Simulation summary

[DD-r2SCANH] C10H10Br2CdN6O2 (P-1): calculated smallest direct gap = 4.849 eV
[GLLB-SC] Hf2S3Se (No. 8): calculated smallest direct gap = 2.154 eV
[HSE06@PBE] HfZrSn2S8 (No. 12), +2.4% biaxial strain parallel to (001), zero out-of-plane strain: calculated smallest direct gap = 1.018 eV
[r2SCANh] Ga5AlAs2Sb4 (P3m1): calculated smallest direct gap = 0.424 eV